First-principles data

Mg₄RhPt₃ in I4/mmm; DFT (r2SCAN); energy above hull: 4 meV/atom; cohesive energy: 4.49 eV/atom; states at Fermi level: 0.18 per eV per atom; unenhanced Sommerfeld coefficient: 3.44 mJ/(mol K²); density: 10.76 g/cm³; formation energy with spin-orbit coupling: -0.795 eV/atom
Zr₂Te₃ in C2/c; r2SCAN+rVV10; energy above hull: 91 meV/atom; cohesive energy: 4.88 eV/atom; states at Fermi level: 0.55 per eV per atom; unenhanced Sommerfeld coefficient: 6.50 mJ/(mol K²); density: 6.68 g/cm³; formation energy with spin-orbit coupling: -0.980 eV/atom